Computed values

Q: What does r²SCAN+U give for monoclinic Be3 Fe4 O12 Se1 Si3 (P2, no. 3)?
A: The maximum spin moment within an atomic sphere is 3.36 Bohr magnetons, the average spin splitting in the highest 1 eV of occupied states is 0.008 eV, the average spin splitting in the lowest 1 eV of unoccupied states is 0.007 eV and the ΔE (lowest non-altermagnetic order minus lowest altermagnetic order) is 0.1 meV per magnetic atom.

Task: estimate the r²SCAN+U+rVV10 result for triclinic Cl6 Cu1 Hg1 Na2 (P1, no. 1).
Answer: maximum spin moment within an atomic sphere 0.58 Bohr magnetons

Q: What does DFT (r2SCAN) give for trigonal GaCmTeO<sub>6</sub> (P-31c, no. 163)?
A: The maximum spin moment within an atomic sphere is 6.47 Bohr magnetons, the average spin splitting in the highest 1 eV of occupied states is 0.006 eV, the average spin splitting in the lowest 1 eV of unoccupied states is 0.010 eV and the ΔE (lowest non-altermagnetic order minus lowest altermagnetic order) is 0.3 meV per magnetic atom.

Task: estimate the DFT (r2SCAN) result for CaY3Mg2 (P4/mmm).
Answer: maximum spin moment within an atomic sphere 0.16 Bohr magnetons

Q: What does r²SCAN+U give for monoclinic Co1 F6 Zn2 (C2/c, no. 15)?
A: The maximum spin moment within an atomic sphere is 2.61 Bohr magnetons.

Q: What does r²SCAN+U give for MnCr2TeO8 (Cmmm)?
A: The maximum spin moment within an atomic sphere is 2.55 Bohr magnetons.

Q: What does DFT (r2SCAN) give for Sr5Cr2N6 (C2/c)?
A: The maximum spin moment within an atomic sphere is 0.92 Bohr magnetons and the ΔE (lowest non-altermagnetic order minus lowest altermagnetic order) is -73 meV per magnetic atom.

Task: estimate the DFT (r2SCAN) result for TiFeB3 (Cmcm).
Answer: maximum spin moment within an atomic sphere 2.15 Bohr magnetons

Q: What does r²SCAN+U give for cubic Ac2 O7 U2 (Fd-3m, no. 227)?
A: The maximum spin moment within an atomic sphere is 1.66 Bohr magnetons, the average spin splitting in the highest 1 eV of occupied states is 0.026 eV, the average spin splitting in the lowest 1 eV of unoccupied states is 0.029 eV and the ΔE (lowest non-altermagnetic order minus lowest altermagnetic order) is 0.0 meV per magnetic atom.

Task: estimate the DFT (r2SCAN) result for orthorhombic Al1 Mn3 (Pmmm, no. 47).
Answer: maximum spin moment within an atomic sphere 3.38 Bohr magnetons

Task: estimate the DFT (r2SCAN) result for MgFe2RuC (P4/mmm).
Answer: maximum spin moment within an atomic sphere 2.37 Bohr magnetons and ΔE (lowest non-altermagnetic order minus lowest altermagnetic order) -179 meV per magnetic atom

Q: What does DFT (r2SCAN) give for trigonal La1 O6 Rh2 (P-31m, no. 162)?
A: The maximum spin moment within an atomic sphere is 0.68 Bohr magnetons.

Task: estimate the DFT (r2SCAN) result for Mn6Fe6GeSi3 (R-3m).
Answer: maximum spin moment within an atomic sphere 2.94 Bohr magnetons

Q: What does DFT (r2SCAN) give for tetragonal B2 Cr1 Rh5 Sc2 (P4/mbm, no. 127)?
A: The maximum spin moment within an atomic sphere is 3.09 Bohr magnetons and the ΔE (lowest non-altermagnetic order minus lowest altermagnetic order) is -53 meV per magnetic atom.

Task: estimate the DFT (r2SCAN) result for Na2TcF6 (P-3m1).
Answer: maximum spin moment within an atomic sphere 1.71 Bohr magnetons

Q: What does r²SCAN+U+rVV10 give for trigonal Br9 Hg1 Mn2 Rb3 (P-3m1, no. 164)?
A: The maximum spin moment within an atomic sphere is 4.50 Bohr magnetons.